Simulation summary

With r²SCAN+rVV10, we obtain for Rb2Ce2VSe6 (C2/m) a ΔE_hull of 89 meV atom⁻¹, an atomization energy per atom of 4.48 eV/atom and a crystal density of 4.71 g/cm3.
Calculations on CoAu2InO6 (C2/c) with r²SCAN+U yield a ΔE_hull of 80 meV atom⁻¹, a crystal density of 9.63 g/cm3 and a DFT+SOC formation energy of -0.865 eV/atom.
Calculations on KPbFe2Cl8 (P1) with r²SCAN+U+rVV10 yield a ΔE_hull of 69 meV atom⁻¹, a crystal density of 3.19 g/cm3 and a DFT+SOC formation energy of -1.302 eV/atom.
Calculations on Ni17O4(AsO6)2(AsO4)4 (P2/m) with r²SCAN+U yield a ΔE_hull of 0.0 meV atom⁻¹ and a crystal density of 5.76 g/cm3.